First-principles data

We ran r2SCAN with spin–orbit coupling on positive charge carriers (holes) in CdZnGe2As4 (space group I-4) (remark: The undoped crystal's own electrons and holes change the coefficient by 10 μV/K or more up to 10¹⁹ per cm³ at 600 K and up to 10¹⁹ at 900 K, and the second set's often at heavier doping and lower temperature too. Those values, of which some even have their sign reversed, hang on the gap, and on giving electrons and holes the same relaxation time. r2SCAN usually makes a gap too narrow. HSE06 gives these bands a gap of 0.69 eV) and found that its peak τ-scaled power factor σS²/τ at 300 K under the constraint abs(S) ≥ 100 μV K⁻¹ is 6.8 ×10¹⁰ W/(m K² s) and its peak τ-scaled power factor σS²/τ at 600 K under the constraint abs(S) ≥ 100 μV K⁻¹ is 30 ×10¹⁰ W/(m K² s).